Calculated properties

We ran HSE06+SOC on Sr5Sn2P6 in Pbam and found that its undoped conductivity σ divided by scattering time τ at 600 K is 0.00032 ×10¹⁸ per Ω m s and its undoped conductivity σ divided by scattering time τ at 900 K is 0.015 ×10¹⁸ per Ω m s.
We ran r²SCAN+SOC on Sc2SeS2 in Immm and found that its undoped conductivity σ divided by scattering time τ at 900 K is 0.00058 ×10¹⁸ per Ω m s.
We ran HSE06+SOC on La5GaSe8 in I-4 and found that its intrinsic σ/τ along the a axis at 900 K is 0.00024 ×10¹⁸ per Ω m s and its intrinsic σ/τ along c at 900 K is 9.6e-05 ×10¹⁸ per Ω m s.
When Cu2MgSiTe4 in I-42m is calculated with HSE06+SOC, the undoped conductivity σ divided by scattering time τ at 900 K is 0.0013 ×10¹⁸ per Ω m s.